First-principles data

Formula; Symmetry; Theory; Remark; Result
rock-salt CdO; -; HSE06; -; total spin moment per formula unit 0.00 μB
hexagonal As3 Fe9 P2 Sr1; P6_3/mmc; PBE; -; net moment per formula unit 0.00 μB
orthorhombic Ga3 Ti4 Zn1; Fmmm; r2SCAN; -; total magnetic moment 0.00 μB/formula unit
TiTaFe4Al2; P4/mmm; r2SCAN; the magnetic order is undecided; net moment 0.91 μB/formula unit
fluorite-type BaCl2; -; r²SCAN+rVV10; -; net magnetic moment per f.u. 0.00 Bohr magnetons
NaScSnO4; P21/c; r2SCAN; -; magnetic moment per formula unit 0.00 μB
Sr3LaRuZnO8; Amm2; HSE06; other calculations of this phase find no net moment; total spin moment 3.00 μB/formula unit
monoclinic Au5 S4 Sb1; P2_1; r²SCAN+rVV10; -; net moment per formula unit 0.00 μB
orthorhombic Pt1 Sb1 Se1; P2_12_12_1; r2SCAN; -; magnetic moment 0.00 μB/formula unit
orthorhombic K1 O3 P1; Cmc2_1; PBE; -; total spin moment 0.00 μB per formula unit
orthorhombic B4 Mn3; Immm; PBEsol; -; total spin moment 4.53 μB per formula unit
Heusler MoCo2Ge; -; vdW-DF-cx; another spin order may be lower; magnetic moment per formula unit 1.82 μB